Computed values

NaBaP (P-62m, no. 189); r2SCAN and r2SCAN+rVV10; largest electro-optic tensor element r_ij: 6.08 pm/V; max. electro-optic FOM (n³r): 119 pm/V; maximum electro-optic figure of merit n³r/ε (ε along the field): 7.07 pm/V
alpha-CdIn2Se4; r2SCAN and r2SCAN+rVV10; largest electro-optic tensor element r_ij: 4.74 pm/V; max. electro-optic FOM (n³r): 82.1 pm/V; maximum electro-optic figure of merit n³r/ε (ε along the field): 8.00 pm/V
Ca2ZnAsP (Cmc2_1, no. 36); DFT-r2SCAN; largest electro-optic tensor element r_ij: 1.26 pm/V; max. electro-optic FOM (n³r): 32.4 pm/V; maximum electro-optic figure of merit n³r/ε (ε along the field): 1.94 pm/V